First-principles data

K2TaBiO6 [P4/mmm] by r²SCAN => unit-cell volume 135.6 Å³, number of formula units Z 1
Co4CuAgAl2 [Cmmm] by PET-OMat-S (machine-learned potential) => volume of the conventional unit cell 198.7 Å³, number of atoms in the cell 16
Sb2Ga2STeSe4 [Cm] by r2SCAN+D3(BJ) => volume of the conventional unit cell 509.4 Å³, number of atoms in the cell 20
Sc3MnFe8 [R3m] by r²SCAN => cell volume (hexagonal axes) 513.4 Å³, number of atoms in the cell 36